First-principles data

Within r²SCAN, orthorhombic intermetallic Sr2Pd2Al [No. 43] is found to have a unit cell volume (40 atoms) of 986.8 Å³.
InSb [Cmcm] was studied in r²SCAN, where its unit cell volume equals 690.0 Å³ and its number of formula units Z equals 12.
tetragonal zinc(II) oxide [No. 136] was studied in r2SCAN+rVV10, where its unit cell volume (8 atoms) equals 97.76 Å³.
Within MACE-MPA-0 (machine-learned potential), tetragonal intermetallic VW3 [No. 123] is found to have a volume of the conventional unit cell of 62.05 Å³ and a number of atoms in the cell of 4.
Within r²SCAN, monoclinic FeGa3O6 (iron gallium oxide) [No. 8] is found to have a volume of the unit cell (20 atoms) of 215.0 Å³.
orthorhombic In2AlPAs2 [No. 44] was studied in r²SCAN, where its cell volume (12 atoms) equals 306.4 Å³.
tetragonal intermetallic Mg3Y [No. 139] was studied in vdW-DF-cx, where its conventional cell volume (Z = 4) equals 393.0 Å³.
Within PET-MAD-S 1.6 (machine-learned potential), Nowotny–Juza lithium zinc phosphide is found to have a unit cell volume of 186.1 Å³ and a number of formula units Z of 4.
monoclinic W2SSe3 [No. 10] was studied in PBE+D3(BJ), where its unit-cell volume (12 atoms) equals 230.5 Å³.
Within BEEF-vdW, rhombohedral Ga3AlBP5 [No. 160] is found to have a cell volume (hexagonal axes) of 574.6 Å³, a number of formula units Z of 3 and a volume per atom of 19.15 Å³.
triclinic HgW2Re4Se8 (mercury tungsten rhenium selenide) [No. 2] was studied in HSE, where its unit cell volume equals 322.2 Å³ and its number of atoms in the cell equals 15.
rhombohedral PtAgF6 (platinum silver fluoride) [No. 148] was studied in PET-MAD-S 1.6 (machine-learned potential), where its unit-cell volume (hexagonal axes) equals 327.8 Å³ and its number of formula units Z equals 3.